Calculated properties

r2SCAN meta-GGA run on ZrNb₃Co₈ (P3m1) finished: ΔE_hull = 53 meV atom⁻¹, cohesion energy = 5.32 eV/atom, electronic density of states at the Fermi level N(EF) = 0.83 per eV per atom, γ_bare = 23.4 mJ/(mol K²), density = 8.79 g/cm³
r2SCAN meta-GGA run on BaCu₄Sb₂ (R3̄m) finished: ΔE_hull = 88 meV atom⁻¹, cohesion energy = 3.55 eV/atom, electronic density of states at the Fermi level N(EF) = 0.34 per eV per atom, γ_bare = 5.60 mJ/(mol K²), density = 7.34 g/cm³, formation energy per atom including spin-orbit coupling = -0.303 eV/atom
r2SCAN meta-GGA run on La₅YAl₆ (Immm) finished: ΔE_hull = 78 meV atom⁻¹, cohesion energy = 4.17 eV/atom, electronic density of states at the Fermi level N(EF) = 0.31 per eV per atom, γ_bare = 8.6 mJ/(mol K²), density = 4.86 g/cm³
r2SCAN meta-GGA run on Sc₂TiAuO (P4/mmm) finished: ΔE_hull = 63 meV atom⁻¹, cohesion energy = 5.43 eV/atom, electronic density of states at the Fermi level N(EF) = 0.33 per eV per atom, γ_bare = 3.85 mJ/(mol K²), density = 7.45 g/cm³, formation energy per atom including spin-orbit coupling = -1.654 eV/atom
r2SCAN meta-GGA run on La₂Ir₃Al₉ (Cmcm) finished: ΔE_hull = 0.0 meV atom⁻¹, cohesion energy = 5.28 eV/atom, electronic density of states at the Fermi level N(EF) = 0.36 per eV per atom, γ_bare = 11.8 mJ/(mol K²), density = 7.46 g/cm³, formation energy per atom including spin-orbit coupling = -0.883 eV/atom
r2SCAN meta-GGA run on ZrMn₆Sn₆ (P6/mmm) finished: ΔE_hull = 7 meV atom⁻¹, cohesion energy = 3.57 eV/atom, electronic density of states at the Fermi level N(EF) = 0.75 per eV per atom, γ_bare = 22.9 mJ/(mol K²), density = 7.69 g/cm³, formation energy per atom including spin-orbit coupling = -0.140 eV/atom
r2SCAN meta-GGA run on ScHfIn (I4mm) finished: ΔE_hull = 72 meV atom⁻¹, cohesion energy = 4.56 eV/atom, electronic density of states at the Fermi level N(EF) = 0.64 per eV per atom, γ_bare = 4.50 mJ/(mol K²), density = 8.35 g/cm³, formation energy per atom including spin-orbit coupling = -0.302 eV/atom
r2SCAN meta-GGA run on Sc₂Ni₂Pd (P4/mbm) finished: ΔE_hull = 94 meV atom⁻¹, cohesion energy = 4.85 eV/atom, electronic density of states at the Fermi level N(EF) = 0.55 per eV per atom, γ_bare = 6.45 mJ/(mol K²), density = 6.68 g/cm³
r2SCAN meta-GGA run on V5Mo4Cr (P4/mmm) finished: ΔE_hull = 28 meV atom⁻¹, cohesion energy = 5.02 eV/atom, electronic density of states at the Fermi level N(EF) = 0.75 per eV per atom, γ_bare = 17.7 mJ/(mol K²), density = 8.18 g/cm³
r2SCAN meta-GGA run on YMn₆Co₆ (Immm) finished: ΔE_hull = 119 meV atom⁻¹, cohesion energy = 4.07 eV/atom, electronic density of states at the Fermi level N(EF) = 0.68 per eV per atom, γ_bare = 20.7 mJ/(mol K²), density = 7.31 g/cm³
r2SCAN meta-GGA run on Zr6NbRh5 (Immm) finished: ΔE_hull = 41 meV atom⁻¹, cohesion energy = 6.34 eV/atom, electronic density of states at the Fermi level N(EF) = 0.74 per eV per atom, γ_bare = 21.0 mJ/(mol K²), density = 8.92 g/cm³
r2SCAN meta-GGA run on FeRh4Ir (Pmmm) finished: ΔE_hull = 60 meV atom⁻¹, cohesion energy = 5.63 eV/atom, electronic density of states at the Fermi level N(EF) = 1.25 per eV per atom, γ_bare = 17.76 mJ/(mol K²), density = 13.38 g/cm³, formation energy per atom including spin-orbit coupling = -0.045 eV/atom
r2SCAN meta-GGA run on Ti₄In₃ (P6/mmm) finished: ΔE_hull = 170 meV atom⁻¹, cohesion energy = 3.78 eV/atom, electronic density of states at the Fermi level N(EF) = 0.45 per eV per atom, γ_bare = 7.35 mJ/(mol K²), density = 6.66 g/cm³
r2SCAN meta-GGA run on Sc₄SnC₂Sb (P6̄m2) finished: ΔE_hull = 12 meV atom⁻¹, cohesion energy = 5.47 eV/atom, electronic density of states at the Fermi level N(EF) = 0.40 per eV per atom, γ_bare = 7.52 mJ/(mol K²), density = 5.09 g/cm³, formation energy per atom including spin-orbit coupling = -0.829 eV/atom
r2SCAN meta-GGA run on NaLaPd₂In₄ (Amm2) finished: ΔE_hull = 0.0 meV atom⁻¹, cohesion energy = 3.47 eV/atom, electronic density of states at the Fermi level N(EF) = 0.37 per eV per atom, γ_bare = 6.88 mJ/(mol K²), density = 7.55 g/cm³
r2SCAN meta-GGA run on LaPdCuGa (R3m) finished: ΔE_hull = 75 meV atom⁻¹, cohesion energy = 4.29 eV/atom, electronic density of states at the Fermi level N(EF) = 0.62 per eV per atom, γ_bare = 5.84 mJ/(mol K²), density = 7.75 g/cm³
r2SCAN meta-GGA run on MgHf₅Pd₆ (Immm) finished: ΔE_hull = 59 meV atom⁻¹, cohesion energy = 5.48 eV/atom, electronic density of states at the Fermi level N(EF) = 0.70 per eV per atom, γ_bare = 19.8 mJ/(mol K²), density = 11.91 g/cm³, formation energy per atom including spin-orbit coupling = -0.637 eV/atom
r2SCAN meta-GGA run on Sc₃Ni₂ (R3̄) finished: ΔE_hull = 36 meV atom⁻¹, cohesion energy = 4.63 eV/atom, electronic density of states at the Fermi level N(EF) = 1.22 per eV per atom, γ_bare = 14.40 mJ/(mol K²), density = 4.65 g/cm³
r2SCAN meta-GGA run on RhSi₂ (Cmce) finished: ΔE_hull = 80 meV atom⁻¹, cohesion energy = 5.42 eV/atom, electronic density of states at the Fermi level N(EF) = 0.19 per eV per atom, γ_bare = 1.32 mJ/(mol K²), density = 6.10 g/cm³
r2SCAN meta-GGA run on Ta₂NbMn₃ (P4/mmm) finished: ΔE_hull = 17 meV atom⁻¹, cohesion energy = 5.42 eV/atom, electronic density of states at the Fermi level N(EF) = 0.25 per eV per atom, γ_bare = 3.48 mJ/(mol K²), density = 12.12 g/cm³, formation energy per atom including spin-orbit coupling = -0.089 eV/atom
r2SCAN meta-GGA run on NbFe₅Al₄ (P4/mmm) finished: ΔE_hull = 131 meV atom⁻¹, cohesion energy = 4.57 eV/atom, electronic density of states at the Fermi level N(EF) = 0.37 per eV per atom, γ_bare = 8.7 mJ/(mol K²), density = 6.19 g/cm³
r2SCAN meta-GGA run on ZrAuZn (P6̄m2) finished: ΔE_hull = 34 meV atom⁻¹, cohesion energy = 4.03 eV/atom, electronic density of states at the Fermi level N(EF) = 0.53 per eV per atom, γ_bare = 3.78 mJ/(mol K²), density = 11.07 g/cm³, formation energy per atom including spin-orbit coupling = -0.533 eV/atom
r2SCAN meta-GGA run on Mg₄HfPd₁₅ (P4/mmm) finished: ΔE_hull = 9 meV atom⁻¹, cohesion energy = 4.29 eV/atom, electronic density of states at the Fermi level N(EF) = 0.79 per eV per atom, γ_bare = 37.2 mJ/(mol K²), density = 10.13 g/cm³, formation energy per atom including spin-orbit coupling = -0.550 eV/atom
r2SCAN meta-GGA run on Pt5Sb (Cmmm) finished: ΔE_hull = 74 meV atom⁻¹, cohesion energy = 5.26 eV/atom, electronic density of states at the Fermi level N(EF) = 0.79 per eV per atom, γ_bare = 11.16 mJ/(mol K²), density = 18.83 g/cm³, formation energy per atom including spin-orbit coupling = -0.071 eV/atom